DFT (r2SCAN) run on Ti2GeSi3 (Amm2), (001) surface finished: adsorption energy of whole H2O in r2SCAN = -0.37 eV